Computed values

## HfZr4N4 in I4/m
r2SCAN, quasi-harmonic to first order results
mean linear thermal expansion coefficient at 300 K from r2SCAN: 6.3 ×10⁻⁶ K⁻¹
linear thermal expansivity α averaged from 300 K to 1000 K using the r2SCAN meta-GGA: 7.3 ×10⁻⁶ K⁻¹
average Grüneisen parameter at 300 K (r2SCAN): 1.61
(∂P/∂T)_V at 300 K (r2SCAN): 4.10 MPa/K

## cubic InBaO3 in Pm-3m
r2SCAN, quasi-harmonic to first order results
mean linear thermal expansion coefficient at 300 K from r2SCAN: 16.6 ×10⁻⁶ K⁻¹
linear thermal expansivity α averaged from 300 K to 1000 K using the r2SCAN meta-GGA: 18.0 ×10⁻⁶ K⁻¹
average Grüneisen parameter at 300 K (r2SCAN): 2.29
(∂P/∂T)_V at 300 K (r2SCAN): 5.59 MPa/K